GGA-PBEsol gives L12 Ag₃Au a lowest optical phonon at the zone centre (negative if imaginary) of 104.2 cm⁻¹, a mean linear thermal expansion coefficient at 300 K of 15.69 10⁻⁶/K, a mean Grüneisen parameter at 300 K of 2.560, a heat capacity at constant pressure at 300 K of 101.48 J/(mol K) and an entropy at 298.15 K of 169.76 J/(mol K).
a learned potential, harmonic, on a structure that the potential relaxed and DFT didn't gives GdScWO₆ (gadolinium scandium tungsten oxide) (P321, No. 150) a ratio of the lowest phonon gap's upper edge to its lower (1 if there is no gap) by a learned potential of 1.06, a zero-point energy by a learned potential of 67.8 meV per atom and a vibrational entropy at 298 K by a learned potential of 182.7 J/(mol K).